Crystal	Space group	Case	Functional	Remark	Result
Ba2AgAuBi2	P-6m2	-	r2SCAN+rVV10	-	plasma frequency 0.77 eV; rms Fermi velocity 5.06 ×10⁵ m/s; resistivity times mean free path 444 ×10⁻¹⁶ Ω m²; lowest plasma frequency 0.39 eV; highest plasma frequency 0.90 eV; resistivity times mean free path along best axis 342 ×10⁻¹⁶ Ω m²
BP2Rb3	C2/c, #15	(110) face, top layer RbP, then Rb	r2SCAN+rVV10	-	outer atoms move out from slab middle (P) -0.32 Å; outer atoms move out from slab middle (Rb) 0.10 Å
C2HgO6Rb2	C2/m, #12	-	HSE06	-	computed least direct gap 2.63 eV; computed band gap with spin-orbit coupling 2.56 eV; computed least direct gap with spin-orbit coupling 2.61 eV
Ga3O12Sc2Y3 garnet	-	-	r2SCAN	-	mean electron mass 0.46 electron masses
AgAl2CuS4	I-42m, #121	at 300 K	r2SCAN	-	lattice thermal conductivity within one 100 nm grain (a) 3.1 W/(m K); lattice thermal conductivity within one 100 nm grain (b) 3.1 W/(m K); lattice thermal conductivity within one 100 nm grain (c) 0.93 W/(m K)
Cu2LaNiZn	Imm2, #44	-	r2SCAN	-	colour CIELAB (L*) 81; colour CIELAB (a*) 0.00; colour CIELAB (b*) 1; colour CIELAB (C*) 1
CdCu2GeSSe3	Cm, #8	(010) face, top layer CuSe, then CuSe, from the bulk band edges	HSE06	-	surface electron affinity 5.13 eV
Ca4TlPb3	R-3m	-	r2SCAN, for the best-conducting or the mean polarisation	above a zero of ε1 at 2.90 eV that is too damped to count	energy of the lowest plasmon for the best-conducting or the mean polarisation 11.53 eV
Co3V5Y	Pmm2, #25	-	r2SCAN	-	density 6.77 g/cm³; energy above competing phases 37 meV/atom; cohesive energy 4.74 eV/atom; states at Fermi level 0.58 per eV per atom
Pd0.746Al0.254	Fm-3m, #225	random substitutional alloy	r2SCAN	-	mixing energy -556.9 meV/atom; interaction parameter -2.939 eV per shared site; net spin moment 0.00 μB/atom; density 9.76 g/cm³; volume above Vegard's law -3.5 %
BiPTl2	I-42d, #122	+3% shear strain between [001] and [110]	r2SCAN	-	density of states within about 0.2 eV of the Fermi level 0.098 states/eV per atom; energy relative to the unstrained cell 2.081 meV/atom; shear stress 0.659 GPa
GaN2Sb	R3m, #160	-	PBEsol	-	density of states within about 0.2 eV of the Fermi level 0.264 states/eV per atom
Zr5In2C3	R-3m	(0001) surface, ending in Zr over C	r2SCAN	-	work function 4.52 eV
Ba3Bi2O6	P-1, #2	negative charge carriers (e⁻)	r2SCAN+SOC	-	highest power factor over relaxation time (300 K) 4.8 ×10¹⁰ W/(m K² s); highest power factor over relaxation time (600 K) 4.5 ×10¹⁰ W/(m K² s); highest power factor over relaxation time (900 K) 5.1 ×10¹⁰ W/(m K² s)
ClNa3	P4/mmm, #123	-	r2SCAN+rVV10	-	wavelength (dip in reflectance) 660 nm; reflectance (dip in reflectance) 70 %
Sc4Ag2CuAl	R-3m	(11-20) surface, 4.7 Å film	PBEsol	-	work function 3.64 eV